According to r2SCAN + spin-orbit coupling, n-type conduction in C2H3AgN4 in #15 has a maximum PF/τ at 300 K of 5.1 ×10¹⁰ W/(m K² s), a maximum PF/τ at 600 K of 11 ×10¹⁰ W/(m K² s) and a maximum PF/τ at 900 K of 14 ×10¹⁰ W/(m K² s). At the r2SCAN+U level, ZnInMoF6 in #149 (temp. 300 K) shows a κL of 0.94 W m⁻¹ K⁻¹, a kL (no isotope scattering) of 0.94 W m⁻¹ K⁻¹, a lattice thermal conductivity at a crystallite size of 100 nm of 0.89 W m⁻¹ K⁻¹, a phononic thermal diffusivity of 0.44 mm²/s, a CV per unit volume of 2.12 MJ/(m³ K) and a heat-capacity-weighted mean anharmonic linewidth relative to frequency (%) of 6.3. According to r²SCAN, Gd2Al in #62 has a Gd 5d orbital occupancy per atom of 2.2, a gadolinium 5d band centre (filled states only, Fermi level at zero) of -1.29 eV, a Gd 4f orbital occupancy per atom of 7.0, a gadolinium 4f band centre (filled states only, Fermi level at zero) of -5.27 eV, an Al 3p orbital occupancy per atom of 2.3 and an aluminum 3p band centre (filled states only, Fermi level at zero) of -1.23 eV. According to r²SCAN, Cu9Ga2Al in #123 has a Cu 3d orbital occupancy per atom of 9.7, a copper 3d band centre (filled states only, Fermi level at zero) of -3.47 eV, a Ga 4s orbital occupancy per atom of 1.4, a gallium 4s band centre (filled states only, Fermi level at zero) of -7.21 eV, a Ga 4p orbital occupancy per atom of 2.8 and a gallium 4p band centre (filled states only, Fermi level at zero) of -4.11 eV. According to r²SCAN, BaAu2InSn(112) in #129 (AuIn-terminated, with Ba2Au2Sn2 beneath) has a work function of 3.54 eV. At the optB88-vdW level, Sc2Ti3N4 in P-3m1 shows a computed band gap of 0.00 eV. According to r²SCAN, NaSrPaZrO6 in #146 has an incompressibility of 80 GPa. According to r2SCAN shifted to the HSE06 gap, Er2S3 in #11 (remark: 4f levels left out) has a computed blueshift of the absorption onset from the bandgap of 0.61 eV, a direct absorption onset at α = 10 μm⁻¹ of 3.73 eV, an absorption coefficient at 589 nm from direct transitions of 0.020 per μm and a photovoltaic efficiency limit of a 0.5 μm film from direct optical transitions of 8.9 %. According to r2SCAN+U, Zn2SiO4-I (without spin polarization) has a D_calc of 4.26 g/cm3. Experiment gives Zn2SiO4 (willemite, R-3) a density of 4 g/cm³. At the r²SCAN level, In15SnO24 in #148 shows a ρλ along the worst axis of 84.0 ×10⁻¹⁶ Ω m². According to r²SCAN, Gd4Hf3O12 in #2 has a vibrational Helmholtz free energy at 50 K of 60 meV per atom, a vibrational Helmholtz free energy at 100 K of 58 meV per atom, a vibrational Helmholtz free energy at 200 K of 48 meV per atom, a vibrational Helmholtz free energy at 298 K of 29 meV per atom, a vibrational Helmholtz free energy at 600 K of -64 meV per atom and a vibrational Helmholtz free energy at 1000 K of -244 meV per atom. According to LDA, KIrS2 in #160 (under uniaxial strain of +1.5% in the [0001] direction) (remark: without LO-TO splitting) has a highest optical phonon frequency at Γ of 361 cm⁻¹. At the r²SCAN level, Y5Sn13 in #71 shows a reflectivity (450 nm) of 61 %, a reflectivity (550 nm) of 63 %, a reflectivity (633 nm) of 66 % and a reflectivity (650 nm) of 67 %. At the HSE06 level, the neutral gallium vacancy (VGa) (9-fold site) in Hf3Co2Ga4 in #143 (supercell size: 27 atoms, reference: pure elements) (remark: doubtful: it includes the strain energy of another functional's geometry) shows a defect formation energy of 1.61 eV. At the r²SCAN level, Ag2PtCuAl2 in C2 shows a N(E) within ~0.2 eV of EF of 0.335 states/eV per atom. According to r²SCAN, YLa2Ga3 in #123 has a N(E) within ~0.2 eV of EF of 0.449 states/eV per atom. According to r2SCAN + spin-orbit coupling, n-type conduction in Sc3IrO6 in #148 has a thermopower S with 1e+18 carriers/cm³ at 900 K of -827 μV/K, a thermopower S with 1e+19 carriers/cm³ at 900 K of -629 μV/K, a thermopower S with 1e+20 carriers/cm³ at 900 K of -430 μV/K and a thermopower S with 1e+21 carriers/cm³ at 900 K of -230 μV/K. According to PBEsol+DMFT at 600 K, paramagnetic, Ba4Sc2Cr4HfV2As2O8 in #123 (double counting: following, bands: pbesol, kelvin: 600) has an Eg (DMFT, paramagnetic) of 0.0 eV, a DMFT mass enhancement 1/Z of 3.45, a γ_DMFT per f.u. of 90.4 mJ/(mol K²), a long-time local moment from DMFT of 1.94 μ_B and an instantaneous local moment from dynamical mean-field theory of 2.77 μ_B. According to r²SCAN, YAg4Al8 in I4/mmm has a ρλ along the worst axis of 19.3 ×10⁻¹⁶ Ω m². At the r²SCAN level, Y2PdAu3Al4 in #115 shows a density of electronic states at εF of 0.44 per eV per atom. According to r²SCAN, ScRuPdGa in F-43m has a bare plasma frequency ωpl of 2.93 eV, a root-mean-square Fermi velocity of 4.95 ×10⁵ m/s and a figure of merit ρ0λ of 32.0 ×10⁻¹⁶ Ω m². At the r²SCAN level, BaZn3(CO3)4 in #155 shows an elastic stiffness constant C11 of 183 GPa, an elastic stiffness constant C12 of 127 GPa, an elastic stiffness constant C13 of 77.6 GPa, an elastic stiffness constant C33 of 116 GPa, an elastic stiffness constant C44 of 24.5 GPa and an elastic stiffness constant C14 of 4.9 GPa. According to r2SCAN+rVV10, Cs3Sr2Cl7 in #139 has an EFG tensor eigenvalue Vzz for Sr of -0.79 ×10²¹ V/m², a strontium electric field gradient (EFG) asymmetry parameter of 0.00, a magnitude of CQ(Sr) of 5.81 MHz and a frequency of the uppermost Sr NQR line of 0.969 MHz. According to HSE06, cubic SrNiO3 has a computed spin-resolved band gap (one channel) of 2.81 eV. At the r²SCAN level, IrCu5Zn6 in #65 shows a reflectivity (450 nm) of 51 %, a reflectivity (550 nm) of 62 %, a reflectivity (633 nm) of 72 % and a reflectivity (650 nm) of 73 %. According to PBEsol, Na2CdGeS4 in #82 has a V/N of 24.5 Å3/atom. According to r²SCAN, Mg2Ir2Ga3 in C2/m has a N(EF) with SOC of 0.34 per eV per atom. According to PET-OMAD-S (machine-learned potential), ZnPbSn2P3Sb in #1 (+0.5% (100) biaxial strain) has a lowest zone-center optical phonon frequency (negative if imaginary) of 46.81 cm⁻¹. At the r²SCAN level, SrLaFeRuO6(111) in #7 shows a γ_surf of 1.28 J/m2. At the r²SCAN level, MgRh2ZnGa2 in #164 shows a distance between the nearest rhodium and gallium atoms of 2.54 Å and a distance between the nearest magnesium and zinc atoms of 2.67 Å. At the r²SCAN level, Cs3HfF8 in I-42m shows a volume magnetization μ0M of 0.048 T and a spin polarisation P(EF) of -100 %. At the r2SCAN+rVV10 level, AuSO4 in Pbca shows a distance between the nearest sulfur and oxygen atoms of 1.43 Å and a distance between the nearest gold and oxygen atoms of 2.01 Å.